crystal, symmetry, case, experimental value, method, remark, result
PdPt2Cu, "P4/mmm, tetragonal", -, -, r2SCAN meta-GGA, -, ε2^inter(3 eV) 11; ε2^inter(5 eV) 4.5
Pd5Pt6Zn, "Immm, orthorhombic", -, -, r2SCAN meta-GGA, -, N(EF) including spin-orbit coupling 1.41 per eV per atom
Y3CuSnS7, P63, "(10-10) surface, ending in S over S and Y, from the bulk band edges", -, r2SCAN meta-GGA, -, valence band maximum below the vacuum level 5.73 eV
Al5P3Bi2, R3m, on the lattice of Al5P3Sb2, -, r2SCAN meta-GGA, -, lowest ω_opt(Γ) (< 0 if imaginary) 27.35 cm^-1
CaSc3Ni8, "R3m, rhombohedral", -, -, r2SCAN meta-GGA, -, modulus of rigidity (G) 55.6 GPa; modulus of elasticity 147 GPa; Poisson coefficient 0.32; density ρ 6.49 g cm⁻³; B 140 GPa; A^U 0.37
AgIn3Sb2Te2, "P-4m2, tetragonal", -, -, HSE06 hybrid DFT, -, calculated minimum direct energy gap 0.44 eV
IrSbAs, "P21/c, monoclinic", -, -, r2SCAN meta-GGA, -, energy spacing of the two uppermost valence bands 0.58 eV
RhCoRu2Ni2, "Cm, monoclinic", pressure: 16 GPa, -, DFT-LDA, -, net magnetization 0.19 Bohr magnetons per atom
Cs2LiAlCl6, "P-3m1, trigonal", -, -, DFT (PBEsol), -, ΔEf -1.92 eV/atom
La4SnSeS2, P2/m, -, -, r²SCAN+rVV10, -, ε2^inter(0.5 eV) 33; ε2^inter(0.75 eV) 17; ε2^inter(1 eV) 8.3; ε2^inter(1.25 eV) 7.5; ε2^inter(1.5 eV) 8.8; ε2^inter(2 eV) 8.1
La2TiO5, Pnma, electrons, -, r²SCAN + spin-orbit coupling, -, "S (900 K, doping 1e+18 cm⁻³) -774 uV/K; S (900 K, doping 1e+19 cm⁻³) -576 uV/K; S (900 K, doping 1e+20 cm⁻³) -378 uV/K; S (900 K, doping 1e+21 cm⁻³) -186 uV/K"
Ba3OS2, "P-3m1, trigonal", -, -, DFT (PBEsol), -, bulk modulus B0 53 GPa
PtSnSe, "P213, cubic", -, -, r2SCAN meta-GGA, -, average Bader volume of Pt 21.9 Å^3; average Bader volume of Sn 19.0 Å^3; average Bader volume of Se 22.2 Å^3
Cr2Co, "Fd-3m, cubic", biaxially strained by -1% in the (111) plane, -, r2SCAN meta-GGA, without LO-TO splitting, top zone-centre optical mode 321 cm^-1
YCo3, "Cmcm, orthorhombic", -, -, r2SCAN meta-GGA, -, occupation n_4d per Y atom 2.4; DOS-weighted average of E − EF over occupied Y 4d states -2.53 eV; occupation n_3d per Co atom 7.8; DOS-weighted average of E − EF over occupied Co 3d states -2.56 eV
Zr4Ti2TaBi, "Amm2, orthorhombic", -, -, r²SCAN+SOC, -, calculated band-gap energy 0.00 eV
CaPtGe2, Cmcm, -, -, r2SCAN meta-GGA, -, perceptual lightness L* 69; a* value 1; colour coordinate b* -2; C* 2
Na2Al2O(BO3)2, "P-31c, trigonal", -, "density 2.532 g/cm³ (trigonal, powder, calculated from X-ray cell, X-ray Rietveld refinement)", r2SCAN meta-GGA, -, density ρ 2.53 g cm⁻³
Sr2BiVO6, "Cmc21, orthorhombic", -, -, r2SCAN meta-GGA, -, average Bader volume of Sr 17.2 Å^3; average Bader volume of Bi 21.8 Å^3; average Bader volume of V 7.7 Å^3; average Bader volume of O 16.9 Å^3
BaHg(SeO3)2, R-3, -, -, r2SCAN meta-GGA, -, electric field gradient Vzz at Ba 1.87 ×10²¹ V/m²; EFG asymmetry (Ba) 0.00; modulus of the barium nuclear quadrupole coupling e²Qq/h 10.7 MHz; frequency of the uppermost Ba NQR line 5.34 MHz; electric field gradient Vzz at Se -34.5 ×10²¹ V/m²; EFG asymmetry (Se) 0.00
GeSi4C4Sn, "I-4, tetragonal", -, -, PET-OMat-S+D3(BJ) (machine-learned potential), -, "lowest ω_opt(Γ) (< 0 if imaginary) 172.6 cm^-1; mean κ_lat (T = 300 K) 74.58 W m-1 K-1; κL (⊥ c, 300 K) 76.75 W m-1 K-1; lattice contribution to the c-axis thermal conductivity at 300 K 70.24 W m-1 K-1; mean κ_lat of the monoisotopic crystal at T = 300 K 84.68 W m-1 K-1"
SrCu6F8, "R-3, rhombohedral", biaxially strained by +1.5% in the (0001) plane, -, DFT (PBEsol), -, atomic volume 12.4 Å^3/atom
GeTeSe glass (atomic ratio Ge:Te:Se = 34:56.1:9.9), -, -, -, r²SCAN+D3, a learned potential made the glass, calculated E_gap (excl. tail states) 0.977 eV
amorphous Al40Hf30Si30 oxide, -, -, -, r²SCAN+rVV10, a learned potential made the glass, Cahill-Pohl minimum thermal conductivity at 300 K 1.0 W m-1 K-1; Cahill-Pohl lower limit to the thermal conductivity at high T 1.2 W m-1 K-1; longitudinal sound speed cL 5.45 km s⁻¹; transverse sound velocity 3.01 km s⁻¹